ordered CeSeBr₀.₅Cl₀.₅ (P4̄m2, no. 115), 1 + 1 superlattice
functional: r2SCAN
magnetization M: 0.3 μ_B/atom

Mn₂O₄Ti (P4₃22, no. 95)
functional: r2SCAN+U
EFG tensor eigenvalue Vzz for Ti: -0.70 ×10²¹ V/m²
EFG asymmetry parameter η at the Ti site: 0.34
unsigned quadrupole coupling constant (QCC) of Ti: 4.15 MHz
Ti NQR frequency ν_NQR (highest line): 0.879 MHz

YBrClI (P-1)
functional: r2SCAN+D3(BJ)
cell parameter a: 7.860 Å
lattice constant b: 7.957 Å
c lattice constant: 7.980 Å
mass per unit volume: 4.514 g cm⁻³
mean NN distance: 2.854 Å
shortest Cl nearest-neighbour distance: 2.706 Å

Ag₂CuS₄Sn (I4̄, no. 82), aluminum incorporated on the tin sublattice, 1 in 4
functional: BEEF-vdW
ΔE_sub: -1.1 eV

Bi₂MgY (P4/nmm, no. 129)
functional: r2SCAN+rVV10
N(EF) including spin-orbit coupling: 0.29 per eV per atom

BCs₂H₄ (P2₁/m, no. 11)
functional: r2SCAN+rVV10
interband imaginary permittivity ε″ at 3 eV: 0.20
interband imaginary permittivity ε″ at 5 eV: 0.25

F₆MoTl₃ (R3̄m, no. 166)
functional: r2SCAN+U
EFG tensor eigenvalue Vzz for Tl: -11.1 ×10²¹ V/m²
EFG asymmetry parameter η at the Tl site: 0.65

ordered AlSb₀.₁₂₅As₀.₈₇₅ (F4̄3m, no. 216), arsenic antisite on the aluminum site, site 16e at 0.13 0.13 0.13
functional: r2SCAN with HSE06 band edges
no. of unpaired e⁻ (charge +2): 0.00
no. of unpaired e⁻ (charge +1): 1
no. of unpaired e⁻ (charge 0): 0.00

CuF₆Fr₃ (P1̄, no. 2)
functional: r2SCAN
effective mass of holes at an angle of 5° to [11̄0]: 24 m₀
effective mass of holes at an angle of 20° to [111̄]: 24 m₀
effective mass of holes at an angle of 15° to [011]: 25 m₀

C27H34N6RuSi3 (R3)
functional: HSE06
calculated direct gap Eg^dir: 3.76 eV
calculated band gap including spin-orbit coupling: 3.70 eV

AgPdBr4 (C2/c)
functional: r2SCAN+rVV10
heat of formation: -0.4 eV atom⁻¹

C₃Cu₂S₃ (P1̄, no. 2), at 300 K
functional: r2SCAN
median vg of heat-carrying phonons along the κ_max direction: 2.3 km/s
median heat-carrier lifetime in the most thermally conductive direction: 1.4 ps

InAlS3 (Cmc21)
functional: HSE06
calculated VBM–CBM gap: 3.0 eV

ZnPtO3 (R-3), holes
functional: HSE06 with spin–orbit coupling
thermoelectric power (TEP) at 900 K with doping of 1e+18 per cubic centimetre: 828 uV/K
thermoelectric power (TEP) at 900 K with doping of 1e+19 per cubic centimetre: 630 uV/K
thermoelectric power (TEP) at 900 K with doping of 1e+20 per cubic centimetre: 431 uV/K
thermoelectric power (TEP) at 900 K with doping of 1e+21 per cubic centimetre: 233 uV/K

Ni₂W (C2/m, no. 12)
functional: r2SCAN+rVV10
volume per atom: 12 Å³/atom

SrPt3In2 (P6/mmm)
functional: HISS
volume per atom: 21 Å³/atom